First-principles data

Task: estimate the PET-OMAD-S (machine-learned potential) result for Ti$_{4}$SnN$_{2}$ in Cmcm.
Answer: G$_{VRH}$ 91.87 GPa, Young's modulus E in the Hill approximation 234.3 GPa, Hill-averaged Poisson ratio 0.275, isotropic aggregate V$_{P}$ 6.918 km s⁻¹, aggregate shear-wave velocity V$_{S}$ 3.853 km s⁻¹ and Debye temperature from elastic constants 543.8 K

Task: estimate the PET-MAD-S 1.6 (machine-learned potential) result for HfZr$_{3}$Pt$_{4}$Al$_{2}$Bi$_{2}$ in C2.
Answer: G$_{VRH}$ 47.17 GPa, Young's modulus E in the Hill approximation 126.2 GPa, highest Γ-point phonon frequency of the simulation cell 308.1 cm⁻¹, formation energy referenced to the I$\bar{4}$2d phases of Zr$_{2}$Pt$_{2}$AlBi and Hf$_{2}$Pt$_{2}$AlBi 1.547 meV per atom, Hill-averaged Poisson ratio 0.337 and isotropic aggregate V$_{P}$ 4.175 km s⁻¹

Q: What does MACE-MPA-0 (machine-learned potential) give for CrFe2Ir9 in P-3m1?
A: The G$_{VRH}$ is 205.4 GPa, the Young's modulus E in the Hill approximation is 508.7 GPa, the highest Γ-point phonon frequency of the simulation cell is 220.6 cm⁻¹, the formation energy referenced to the Pm$\bar{3}$m phases of FeIr$_{3}$ and CrIr$_{3}$ is -2.295 meV per atom, the Hill-averaged Poisson ratio is 0.238 and the isotropic aggregate V$_{P}$ is 5.657 km s⁻¹.

Task: estimate the PBEsol result for ZnTlGaSe$_{2}$Te$_{2}$ in C2 (at the lattice parameters of ZnInGaSe$_{2}$Te$_{2}$).
Answer: G$_{VRH}$ 18.06 GPa, Young's modulus E in the Hill approximation 46.30 GPa, Hill-averaged Poisson ratio 0.282, isotropic aggregate V$_{P}$ 3.075 km s⁻¹ and aggregate shear-wave velocity V$_{S}$ 1.696 km s⁻¹

Q: What does r2SCAN give for cubic BaTiO3 in Pm-3m?
A: The G$_{VRH}$ is 118.9 GPa, the Young's modulus E in the Hill approximation is 292.7 GPa, the C$_{11}$ is 315.4 GPa, the C$_{12}$ is 113.7 GPa and the C$_{44}$ is 132.8 GPa.
Experimentally, it has a Young's modulus of 120 GPa (cubic, ceramic, above Tc), a C11 of 214 GPa (cubic), a C12 of 140 GPa (cubic) and a C44 of 119 GPa (cubic). Experimentally, BaTiO3 (tetragonal, P4mm) has a shear modulus of 67 GPa (polycrystal, 293 K, isotropic average from single-crystal data).

Q: What does r2SCAN give for LaMn$_{2}$AlGaB in P4mm (remark: doubtful)?
A: The G$_{VRH}$ is 69.33 GPa, the Young's modulus E in the Hill approximation is 166.4 GPa, the C$_{11}$ is 206.4 GPa, the C$_{12}$ is 17.99 GPa, the C$_{13}$ is 50.06 GPa and the C$_{33}$ is 184.2 GPa.

Q: What does SevenNet-l3i5 (machine-learned potential) give for Ca$_{2}$ZrPbO$_{6}$ in C2/m?
A: The G$_{VRH}$ is 59.01 GPa, the Young's modulus E in the Hill approximation is 154.1 GPa, the highest Γ-point phonon frequency of the simulation cell is 690.7 cm⁻¹, the Hill-averaged Poisson ratio is 0.306, the isotropic aggregate V$_{P}$ is 6.120 km s⁻¹ and the aggregate shear-wave velocity V$_{S}$ is 3.235 km s⁻¹.

Task: estimate the SevenNet-l3i5 (machine-learned potential) result for SnCdSeTe in P4mm.
Answer: G$_{VRH}$ 13.67 GPa, Young's modulus E in the Hill approximation 35.42 GPa, Hill-averaged Poisson ratio 0.295, isotropic aggregate V$_{P}$ 2.736 km s⁻¹, aggregate shear-wave velocity V$_{S}$ 1.474 km s⁻¹ and Debye temperature from elastic constants 159.7 K

Q: What does SevenNet-0 (machine-learned potential) give for ZrTi$_{2}$NiSi$_{4}$ in Pm?
A: The G$_{VRH}$ is 44.31 GPa, the Young's modulus E in the Hill approximation is 118.8 GPa, the Hill-averaged Poisson ratio is 0.341, the isotropic aggregate V$_{P}$ is 6.238 km s⁻¹, the aggregate shear-wave velocity V$_{S}$ is 3.065 km s⁻¹ and the Debye temperature from elastic constants is 408.8 K.

Q: What does LDA give for K$_{2}$NbVS$_{4}$ in P$\bar{6}$m2?
A: The G$_{VRH}$ is 54.62 GPa, the Young's modulus E in the Hill approximation is 134.8 GPa, the C$_{11}$ is 154.0 GPa, the C$_{12}$ is 53.64 GPa and the C$_{13}$ is 39.81 GPa.

Task: estimate the MACE-MPA-0 (machine-learned potential) result for Y2TiFe3Ge4 in C222.
Answer: G$_{VRH}$ 41.84 GPa, Young's modulus E in the Hill approximation 106.5 GPa, Hill-averaged Poisson ratio 0.272, isotropic aggregate V$_{P}$ 4.447 km s⁻¹, aggregate shear-wave velocity V$_{S}$ 2.487 km s⁻¹ and Debye temperature from elastic constants 321.9 K

Q: What does MACE-MPA-0 (machine-learned potential) give for Pt$_{3}$Sn$_{4}$ in C2/m?
A: The G$_{VRH}$ is 27.90 GPa, the Young's modulus E in the Hill approximation is 75.97 GPa, the highest Γ-point phonon frequency of the simulation cell is 180.2 cm⁻¹, the Hill-averaged Poisson ratio is 0.362, the isotropic aggregate V$_{P}$ is 3.307 km s⁻¹ and the aggregate shear-wave velocity V$_{S}$ is 1.539 km s⁻¹.

Task: estimate the SevenNet-0 (machine-learned potential) result for Pt$_{3}$Au$_{8}$ in C2/m.
Answer: G$_{VRH}$ 18.65 GPa, Young's modulus E in the Hill approximation 53.93 GPa, Hill-averaged Poisson ratio 0.446, isotropic aggregate V$_{P}$ 3.179 km s⁻¹, aggregate shear-wave velocity V$_{S}$ 0.997 km s⁻¹ and Debye temperature from elastic constants 130.5 K

Task: estimate the PBEsol result for Pb2Sn4S3Se3 in P2/m.
Answer: G$_{VRH}$ 32.18 GPa, Young's modulus E in the Hill approximation 81.36 GPa, Hill-averaged Poisson ratio 0.264, isotropic aggregate V$_{P}$ 3.902 km s⁻¹, aggregate shear-wave velocity V$_{S}$ 2.209 km s⁻¹ and Debye temperature from elastic constants 248.0 K

Q: What does PET-OMat-S (machine-learned potential) give for Ni$_{2}$Co$_{3}$In$_{3}$ in P$\bar{6}$2m?
A: The G$_{VRH}$ is 17.11 GPa, the Young's modulus E in the Hill approximation is 48.77 GPa, the C$_{11}$ is 138.7 GPa, the C$_{12}$ is 128.0 GPa, the C$_{13}$ is 83.55 GPa and the C$_{33}$ is 128.9 GPa.

Q: What does PET-OMat-S (machine-learned potential) give for LuMn6Se8 in Fm-3m (remark: not the ground state)?
A: The G$_{VRH}$ is 10.94 GPa, the Young's modulus E in the Hill approximation is 29.86 GPa, the C$_{11}$ is 52.86 GPa, the C$_{12}$ is 28.90 GPa, the C$_{44}$ is 10.29 GPa and the Hill-averaged Poisson ratio is 0.365.